r²SCAN+U predicts that Fe3O12P3Sr (space group Imma) (remark: without LO-TO splitting) has a highest optical phonon frequency at Γ of 1099 cm-1. r²SCAN predicts that CuGe2MgO6 (space group C2/c) has a hole effective mass along the b axis of 3.3 m0, a hole effective mass at 10° from [10−1] of 12 m0 and a hole effective mass at 25° from [101] of 28 m0. r²SCAN gives Be2MgSe3 (space group Cc) a static dielectric constant ε0 of 7.7. r²SCAN gives Ti5Ir3 (space group P4/mmm) an imaginary part of the interband dielectric function at 0.5 eV of 63, an imaginary part of the interband dielectric function at 0.75 eV of 45, an imaginary part of the interband dielectric function at 1 eV of 39, an imaginary part of the interband dielectric function at 1.25 eV of 41, an imaginary part of the interband dielectric function at 1.5 eV of 28 and an imaginary part of the interband dielectric function at 2 eV of 30. r²SCAN+rVV10 predicts that a tetragonal Mo2N(001)/tetragonal AgAlSe2(101) stack (remark: this method failed a lab check: work of separation) has an interface separation energy of 1.61 J m⁻². r²SCAN with hybrid band edges predicts that 4H-SiC with a Zr0.6La0.4O1.8 overlayer (remark: a learned potential made the glass) has a valence band offset (VBO, barrier for holes) of 2.172 eV. r²SCAN gives Co9Ga4La (space group I4/mcm) a computed band gap Eg of 0.00 eV. r²SCAN+rVV10 predicts that C5H13ClN2O (space group P2_1) has a C 2p orbital occupancy per atom of 2.8, an occupied C 2p band center relative to the valence band maximum of -4.06 eV, a H 1s orbital occupancy per atom of 0.6, an occupied H 1s band center relative to the valence band maximum of -5.14 eV, an O 2p orbital occupancy per atom of 4.7 and an occupied O 2p band center relative to the valence band maximum of -2.30 eV. r²SCAN gives AsIn4Sb3 (010) (space group C2/m) (film thickness 6.2 Å) (remark: doubtful) a density of states N(E) averaged over approximately EF ± 0.2 eV of 0.528 states/eV per atom. rev-vdW-DF2 gives In2O11Si3Sn (space group P1) a conduction-band effective mass of 0.47 m0. GGA-PBEsol predicts that HfP3Y2 (space group I4/mmm) (remark: doubtful: two programs disagree under PBEsol) has an E_form of -1.54 eV atom⁻¹. When Al3O12Sc2Y3 (Ia-3d) is measured, the band gap is 6.0 eV (garnet, 298 K). HSE predicts that Al3O12Sc2Y3 (space group Ia-3d) has a computed band gap Eg of 6.14 eV. r²SCAN predicts that chalcopyrite As2GeZn (space group I-42d) (temp. 300 K) has a wavenumber below which vibrational modes carry 50% of the heat current of 46 cm-1 and a wavenumber below which vibrational modes carry 90% of the heat current of 111 cm-1. Measurements on IrO2 (P42/mnm) find a formation enthalpy of -242 kJ/mol, or -0.837 eV/atom. GGA-PBEsol gives rutile-type IrO2 an E_form of -0.88 eV atom⁻¹. r²SCAN+U+rVV10 gives F11OV3 (space group P2_1) a conduction-band effective mass of 23.00 m0. r²SCAN+rVV10 predicts that C9H13CuIN9S3 (space group P-1) has an energy above the convex hull of 229 meV/atom, a cohesion energy of 4.40 eV atom⁻¹, a mass density of 2.13 g/cm³ and a formation energy with SOC of -0.015 eV atom⁻¹.